Simulation summary

- MgZn7O8 (magnesium zinc oxide) (space group P3m1): r²SCAN linear thermal expansion coefficient α_a at 300 K 4.5 10⁻⁶/K, coefficient of linear thermal expansion (CLTE) parallel to b at 300 K 4.5 10⁻⁶/K, c-axis CTE at 300 K 3.0 10⁻⁶/K
- BeP4Si2Zn (space group I-4), substitutional Li on the Be site (Li_{Be}), under the most favorable growth conditions for the defect: r²SCAN with HSE06 band edges formation energy (E_F = E_g/2) 0.60 eV